crystal  symmetry  case  functional  median mean free path (MFP) of heat-conducting phonons [nm]  median vg (heat carriers) [km/s]  median phonon scattering time for heat-carrying modes [ps]
NiCu2SiS4  Fmm2, orthorhombic  T = 300 K  r2SCAN meta-GGA  150  3.0  38
MnMgGe2O6  C2/c, monoclinic  T = 300 K  r²SCAN+U  66  3.4  15